Computed values

Compound & Space group & Theory & Calculated bandgap [eV] \\
\hline
Mg$_{5}$PdCd$_{4}$Si$_{10}$P$_{20}$ & I-4, #82 & G0W0 with spin-orbit coupling & 1.06 \\